First-principles data

r2SCAN predicts that orthorhombic UFeSi (space group Pnma) has a mean energy for a set of vacant lattice sites of 1.85 eV. r2SCAN predicts that Ca2CuGe (space group P21/m) has a mean energy for a set of vacant lattice sites of 1.10 eV.